DFT results

1. Cu2VO7As (Cc, No. 9), gap: HSE06, wavelength: 319, period: 87, width: 26, height: 131: r²SCAN+U with the gap of HSE06, with independent particles refractive index n of the film at 319 nm 2.34, extinction coefficient κ of the film at a wavelength of 319 nm 0.13